formula; symmetry; theory; remark; result
NbP4; C2/c; GGA-PBEsol; -; "cell volume V 339.9 Å³; number of formula units Z 4"
SnTiBa2O6; Fm-3m, No. 225; GGA-PBEsol; -; volume of the unit cell (40 atoms) 530.3 Å³
Ni3Fe; Pmmn; GGA-PBE; -; conventional cell volume (Z = 2) 88.84 Å³
Chevrel phase Mo6LiS8; -; r²SCAN; -; "volume of the unit cell (hexagonal axes) 820.4 Å³; number of formula units Z 3; volume per atom 18.23 Å³"
AlInLa2; P4/mmm, No. 123; r²SCAN+D3(BJ); -; "volume of the conventional unit cell 115.2 Å³; number of formula units Z 1"
Cs2Ag2ZrTe4; C222; r²SCAN+rVV10; -; "conventional cell volume 651.4 Å³; number of atoms in the cell 18; volume per atom 36.19 Å³"
RbCsH2I4; I422, No. 97; TPSSh; -; volume of the unit cell (16 atoms) 692.3 Å³
gold; Fm-3m, No. 225; LDA; -; "unit cell volume 67.61 Å³; number of atoms in the cell 4; volume per atom 16.90 Å³"
Fe3Pt4Co; I4/mmm, No. 139; GGA-PBEsol; "not the ground state; doubtful: the cells may be in different spin or electronic states, so their differences needn't come from the stated change"; "conventional cell volume 212.8 Å³; number of atoms in the cell 16; volume per atom 13.30 Å³"
Zr2CoNi; P21/m; r²SCAN+rVV10; -; "unit cell volume 128.8 Å³; number of formula units Z 2; volume per atom 16.10 Å³"
NiAs-type MgS; P63/mmc; r²SCAN; -; "conventional cell volume 73.48 Å³; number of atoms in the cell 4; volume per atom 18.37 Å³"
Ni10ErSi2; P4/nmm, No. 129; r²SCAN; -; "unit cell volume 301.1 Å³; number of atoms in the cell 26"
HfIrCu4; F-43m; r²SCAN; -; "cell volume (Z = 4) 313.4 Å³; volume per atom 13.06 Å³"
In5PAs2Sb2; R3m; GGA-PBE; -; "unit-cell volume (hexagonal axes) 949.7 Å³; number of formula units Z 3; volume per atom 31.66 Å³"
ruthenium aluminide; P4/mmm, No. 123; LDA; -; "volume of the conventional unit cell (Z = 1) 25.77 Å³; volume per atom 12.88 Å³"
Ca10N4Se3S; P1; GGA-PBEsol; -; "cell volume 376.9 Å³; number of formula units Z 1"
Ga4MgLa; P6/mmm, No. 191; GGA-PBEsol; -; "volume of the unit cell 119.7 Å³; number of atoms in the cell 6; volume per atom 19.95 Å³"
HfCrN; P4/nmm, No. 129; r²SCAN; -; "unit-cell volume 73.14 Å³; number of atoms in the cell 6"
SnGe4S3Te2; I4mm, No. 107; PET-MAD-S 1.6 (machine-learned potential); -; unit cell volume (20 atoms) 494.6 Å³
BaZrGe3O9; P-6c2; r²SCAN; -; conventional cell volume (28 atoms) 440.2 Å³
Ag3LiO2; Amm2, No. 38; r²SCAN+D3(BJ)-ATM; -; conventional cell volume (Z = 2) 164.1 Å³
Sn3Y; P4/mmm, No. 123; LDA; -; "conventional cell volume (4 atoms) 97.29 Å³; volume per atom 24.32 Å³"
cobalt triantimonide skutterudite; -; AM05; -; "unit cell volume 722.6 Å³; number of atoms in the cell 32"
YSc2N3; P-3m1; GGA-PBE; -; "volume of the unit cell 150.6 Å³; number of formula units Z 2"
Al10MoNb; P312, No. 149; r²SCAN; -; "unit cell volume 186.7 Å³; number of formula units Z 1"
cubic perovskite silver niobate; -; GGA-PBEsol; -; volume of the conventional unit cell (Z = 1) 61.29 Å³
Pb2HIO6; P1; r²SCAN; -; unit cell volume (10 atoms) 142.5 Å³
SnAl2Fe6Si3; P3m1, No. 156; PET-OMat-S (machine-learned potential); -; "volume of the conventional unit cell 169.9 Å³; number of formula units Z 1"
GaInTe2I2; P1, No. 1; PET-OMat-S+D3(BJ) (machine-learned potential); -; conventional cell volume (6 atoms) 217.9 Å³
NiSrSi; P4/nmm, No. 129; r²SCAN+rVV10; -; "unit-cell volume 138.7 Å³; number of atoms in the cell 6"
Sc7LiB8O4; P-3m1, No. 164; r²SCAN; -; unit-cell volume (20 atoms) 205.2 Å³
LuLaCdSiO6; R3, No. 146; optB86b-vdW; -; "cell volume V (hexagonal axes) 361.4 Å³; number of formula units Z 3"